r²SCAN predicts that Li2ZrF6 (P-31m) has a wavenumber of the strongest IR band of 320 cm⁻¹, an I$_{IR}$ of the most intense line of 1094 km/mol per formula unit, a summed intensity of all IR-active modes per unit volume of 34.34 km/mol per Å³, a strongest IR peak intensity normalized to the sum of all IR intensities of 32 % and a highest Γ-point phonon frequency without LO–TO splitting of 579 cm⁻¹.